Formula  Space group  Functional  Result
orthorhombic C8F4N2  P212121  r²SCAN+rVV10  conventional cell volume (56 atoms) 701.7 Å³; volume per atom 12.53 Å³
tetragonal iridium palladium silicide Ir2PdSi2  P4/mbm  DFT-PBEsol  conventional cell volume 136.0 Å³; number of formula units Z 2
Mg3Zn2O5  R-3m  DFT (r2SCAN)  conventional cell volume (hexagonal axes) 283.6 Å³; number of formula units Z 3
monoclinic GeIr3PtSi3  Pm  MACE-MPA-0 (machine-learned potential)  conventional cell volume (Z = 1) 120.3 Å³